Computed values

Crystal, Symmetry, Theory, Remark, Result
tetragonal Cu2Hf3Ru, #123, DFT-r2SCAN, -, magnetic moment 0.00 μB per formula unit
monoclinic Na3NpPu2Se6, #12, r²SCAN+rVV10, -, net moment per formula unit 14.00 μB
trigonal CaNaO4P, #156, r²SCAN+rVV10, -, magnetic moment 0.00 μB/formula unit
rhombohedral AlIn2O6V, #146, DFT-r2SCAN, other calculations of this phase find no net moment, magnetic moment per formula unit 2.0 μB
pyrochlore Nd2O7Sn2, -, r²SCAN0, 4f moments left out, total moment μ_tot 0.00 μB per formula unit
tetragonal BTa2, #87, DFT-r2SCAN, -, total magnetic moment per formula unit 0.00 μB
hexagonal Cu3NiO5, #194, r²SCAN+U, -, magnetic moment 0.64 μB/formula unit
cubic Ga16Lu6Os6Si, #225, DFT-r2SCAN, -, total spin moment per formula unit 0.00 μB
rhombohedral O12OsY6, #148, DFT-PBEsol, other calculations of this phase find no net moment, magnetic moment 2.00 μB per formula unit
MnNbP2, P-3m1, PW91, another spin order may be lower, total spin moment per formula unit 1.85 μB
monoclinic Bi3La12O28Pa, #12, r²SCANh, -, total magnetic moment per formula unit 0.00 μB
tetragonal O4SSr, #121, DFT-r2SCAN, -, net moment per formula unit 0.00 μB
pyrite-type ZnSe2, Pa-3, DFT-r2SCAN, -, magnetic moment 0.00 μB per formula unit
hexagonal CaCo3P4Tc3, #187, DFT-r2SCAN, -, total magnetic moment 0.57 μB per formula unit
hexagonal In3PtY10, #194, DFT-r2SCAN, -, total spin moment 2.30 μB per formula unit
tetragonal PSeU, #129, WC, -, magnetic moment 2.03 μB per formula unit
tetragonal Ag7Au11In2, #99, DFT-r2SCAN, -, magnetic moment per formula unit 0.00 μB
tetragonal Mo9Si, #85, DFT-r2SCAN, -, magnetic moment per formula unit 0.00 μB
tetragonal HNb3, #119, DFT-r2SCAN, -, net magnetic moment per f.u. 0.00 Bohr magnetons
tetragonal AlTiV, #107, DFT-PBEsol, another spin order may be lower, total magnetic moment per formula unit 0.56 μB
cubic FeLaO3, #221, DFT-PBE, another spin order may be lower, total spin moment per formula unit 3.16 μB
rhombohedral CoMnO6Y2, #148, DFT-PBEsol, another spin order may be lower, net magnetic moment per f.u. 4.0 Bohr magnetons
Th3CN2, Immm, DFT-PBE, -, net magnetic moment 0.00 μB per formula unit
tetragonal MnPt2Ti, #139, DFT (LDA), other calculations of this phase find no net moment, total moment μ_tot 3.31 μB per formula unit